Calculated properties

Calculations on intermetallic YNb2Ga4 in I4/mmm with r²SCAN yield a density of electronic states at εF of 0.37 per eV per atom.
Calculations on Ag14AlSi (silver aluminum silicide) in Amm2 with r²SCAN yield a density of electronic states at εF of 0.27 per eV per atom.
Calculations on Sr3LaMn4O12 (strontium lanthanum manganese oxide) in Im-3m with r2SCAN+U yield a density of electronic states at εF of 0.095 per eV per atom.
Calculations on Zr2Ni2IrPtAl2 in P-4m2 with r²SCAN yield a density of electronic states at εF of 0.35 per eV per atom.